DFT-PBEsol gives PaZrBi (I4/mmm) a volume of the unit cell of 308.2 Å³ and a number of formula units Z of 4.